{"formula": "AgScSe2", "sg": "R-3m", "xc": "LDA", "conventional cell volume (hexagonal axes) [Å³]": 245.6, "number of formula units Z": 3}
{"formula": "Zr11N12", "sg": "No. 164", "xc": "r²SCAN", "conventional cell volume [Å³]": 286.1, "number of formula units Z": 1}
{"formula": "Mo6AlGe", "sg": "No. 200", "xc": "HSE06", "conventional cell volume [Å³]": 118.9, "number of atoms in the cell": 8}
{"formula": "Sn2GePb", "sg": "No. 115", "xc": "PET-MAD-S 1.6 (machine-learned potential)", "conventional cell volume [Å³]": 134.5, "number of formula units Z": 1}
{"formula": "ordered Mg0.25Hg0.5Zn0.25Te", "sg": "No. 160", "xc": "WC", "conventional cell volume (hexagonal axes) [Å³]": 773.4, "number of atoms in the cell": 24}
{"formula": "Cs2Hg2S3", "sg": "No. 38", "xc": "r²SCAN", "conventional cell volume [Å³]": 560.6, "number of atoms in the cell": 14, "volume per atom [Å³]": 40.04}
{"formula": "AgCo4Sn", "sg": "No. 216", "xc": "TM", "conventional cell volume (24 atoms) [Å³]": 318.9}
{"formula": "CsCl-type LaMg", "xc": "r²SCAN", "conventional cell volume (Z = 1) [Å³]": 63.02}
{"formula": "KNaTa2O6", "sg": "No. 38", "xc": "GGA-PBEsol", "conventional cell volume [Å³]": 250.2, "number of formula units Z": 2}
{"formula": "rock-salt cadmium sulphide", "xc": "GGA-PBEsol", "conventional cell volume [Å³]": 158.1, "number of atoms in the cell": 8}
{"formula": "In2AlGaS6", "sg": "No. 146", "xc": "r²SCAN", "conventional cell volume (hexagonal axes) [Å³]": 596.2, "number of formula units Z": 3}
{"formula": "TiRu3", "sg": "No. 194", "xc": "r²SCAN", "conventional cell volume [Å³]": 111.9, "number of atoms in the cell": 8}
{"formula": "Y2CoIr2Rh", "sg": "No. 12", "xc": "MACE-MPA-0 (machine-learned potential)", "conventional cell volume (Z = 2) [Å³]": 211.0}
{"formula": "HfRe2O9", "sg": "P-4m2", "xc": "r²SCAN", "conventional cell volume (12 atoms) [Å³]": 209.0}
{"formula": "Be3H2F4", "sg": "C2", "xc": "r²SCAN+rVV10", "conventional cell volume (Z = 2) [Å³]": 170.8}
{"formula": "copper monofluorophosphate", "sg": "No. 2", "xc": "r²SCAN+U+rVV10", "conventional cell volume [Å³]": 464.0, "number of atoms in the cell": 36}
{"formula": "MgHgZn2Te3Se", "sg": "No. 8", "xc": "GGA-PBEsol", "conventional cell volume [Å³]": 466.8, "number of formula units Z": 2}
{"formula": "Ga3AlAs2Sb2", "sg": "No. 8", "xc": "GGA-PBEsol", "conventional cell volume [Å³]": 412.0, "number of formula units Z": 2, "volume per atom [Å³]": 25.75}
{"formula": "AgAl", "sg": "Pmmn", "xc": "GGA-PBE", "conventional cell volume (Z = 2) [Å³]": 67.36, "volume per atom [Å³]": 16.84}
{"formula": "Hf2Zn3", "sg": "No. 63", "xc": "r²SCAN", "conventional cell volume (20 atoms) [Å³]": 343.6}
{"formula": "germanium disulfide", "sg": "No. 137", "xc": "r²SCAN+rVV10", "conventional cell volume (6 atoms) [Å³]": 133.0}
{"formula": "indium oxyhydroxide", "sg": "No. 31", "xc": "r²SCAN", "conventional cell volume [Å³]": 80.32, "number of formula units Z": 2}
{"formula": "Li2Hf4Te9", "sg": "No. 150", "xc": "r²SCAN+rVV10", "conventional cell volume (Z = 2) [Å³]": 871.2}
{"formula": "BaLi2GeS4", "sg": "No. 121", "xc": "GGA-PBEsol", "conventional cell volume [Å³]": 352.4, "number of atoms in the cell": 16}
{"formula": "Rb2Ag(CN)2", "sg": "No. 2", "xc": "r²SCAN", "conventional cell volume [Å³]": 366.5, "number of formula units Z": 2}
{"formula": "barium trisulfide", "sg": "No. 113", "xc": "HSEsol", "conventional cell volume [Å³]": 191.1, "number of atoms in the cell": 8, "volume per atom [Å³]": 23.89}
{"formula": "Li10Ca9La6Mg4Au16Te15", "sg": "No. 123", "xc": "r²SCAN", "conventional cell volume [Å³]": 1480, "number of atoms in the cell": 60}
{"formula": "Y2ZnNi3", "sg": "No. 166", "xc": "TM", "conventional cell volume (hexagonal axes) [Å³]": 282.7, "number of formula units Z": 3, "volume per atom [Å³]": 15.70}
{"formula": "B1 yttrium antimonide", "xc": "r²SCAN+rVV10", "conventional cell volume (Z = 4) [Å³]": 236.4}
{"formula": "K2CdTiO4", "sg": "No. 82", "xc": "r²SCAN", "conventional cell volume [Å³]": 277.1, "number of formula units Z": 2, "volume per atom [Å³]": 17.32}
{"formula": "Li2HgGeTe4", "sg": "No. 82", "xc": "HSE06", "conventional cell volume (16 atoms) [Å³]": 505.3}
{"formula": "BaCa2P2", "sg": "No. 164", "xc": "r²SCAN", "conventional cell volume [Å³]": 154.3, "number of formula units Z": 1}